Computed values

Calculations on Ni5Ru [Cmmm] with r2SCAN meta-GGA yield a plasma energy ħω_p of 5.09 eV, an rms electron group velocity at EF of 3.78 ×10⁵ m/s, an interconnect figure of merit ρλ of 9.34 ×10⁻¹⁶ Ω m², a smallest intraband plasma frequency of 4.82 eV, a largest principal plasma frequency of 5.53 eV and an electrical resistivity times electron mean free path (ρ·λ) for transport along the best axis of 8.43 ×10⁻¹⁶ Ω m².